Hf$_2$ZrC$_3$ (space group P$\bar{3}$m1, no. 164) by DFT-r2SCAN => share of the positive part of the expansion at 300 K that modes with a negative Grüneisen parameter cancel, by r2SCAN 0.00 %, mean linear thermal expansion at 300 K in the full quasi-harmonic approximation by r2SCAN 5.9 10⁻⁶/K, thermal pressure coefficient from 300 to 1000 K by r2SCAN 4.78 MPa/K